First-principles data

Calculations on a neutral I-on-Pb antisite defect (I$_\text{Pb}$) in BaPb$_2$I$_6$ [R$\bar{3}$m] (pure-element reservoirs, 36-atom supercell) with r²SCAN+D3(BJ) (remark: doubtful: it includes the strain energy of another functional's geometry) yield a formation energy of 2.87 eV. With r2SCAN, we obtain for Ta3TiW4 [Cmmm] a resistivity ρ at 300 K of 11.9 μΩ-cm. Calculations on Ce$_2$InGe$_2$ [P4/mbm] with r2SCAN yield a d ln μ/d ln V of the magnetic moment μ of 0.69 and a bulk modulus (K) of 58.6 GPa. With r2SCAN, we obtain for Ta2Mn2Ir2GaAl [P-4m2] a shear modulus of 134 GPa, an E-modulus of 343 GPa, a Poisson's ratio ν of 0.28, a ρ of 14.1 g cm⁻³, a bulk modulus (K) of 254 GPa and an elastic anisotropy (universal index) of 0.04. Calculations on Mg2Zn2SSe3 [P3m1] (-2% uniaxial strain along [11-20]) with B1WC yield a calculated electronic band gap of 2.51 eV. Calculations on Li4WO5 [P-1] with HSE06 yield an electronic dielectric constant of 3.57, an optical index n of 1.89, a linear birefringence of 0.087, a normal-incidence reflectivity from ε$_∞$ of 0.095 and an optical polarizability of 9.75 Å³ per formula unit. With r²SCAN+rVV10, we obtain for CrAt$_3$ [R$\bar{3}$] a saturation magnetization of 0.24 T. With r²SCAN+U+rVV10, we obtain for Na$_2$CrSnBr$_6$ [P1] an E$_f$ of -1.20 eV per atom. Calculations on ZrCrSi$_2$ [Pbam] with r2SCAN yield an elastic stiffness C44 of 119 GPa, an elastic stiffness C55 of 120 GPa and an elastic stiffness C66 of 103 GPa. With r²SCAN+D4, we obtain for Na$_2$Bi$_2$O$_2$SSe [P4mm] (ε = +1.5% along [001], all other strain components zero) a lowest optical phonon frequency at Γ (imaginary shown as negative) of -39.34 cm⁻¹, an ε$_∞$ (isotropic average) of 7.176 and a n$_∞$ (orientational average) of 2.679. With r2SCAN, we obtain for RbCuZrSe2S [Cmcm] a 4p-projected electron count per Rb site in the occupied bands of 6.0, a VBM-referenced center of mass of the occupied Rb 4p partial DOS of -11.36 eV, a 3d-projected electron count per Cu site in the occupied bands of 9.7, a VBM-referenced center of mass of the occupied Cu 3d partial DOS of -2.38 eV, a 4d-projected electron count per Zr site in the occupied bands of 2.7 and a 4p-projected electron count per Se site in the occupied bands of 4.8. Calculations on Zr2MnZn [P4/mmm] with r2SCAN yield an average Bader volume of Zr of 17.0 Å^3, an average Bader volume of Mn of 19.9 Å^3 and an average Bader volume of Zn of 20.6 Å^3.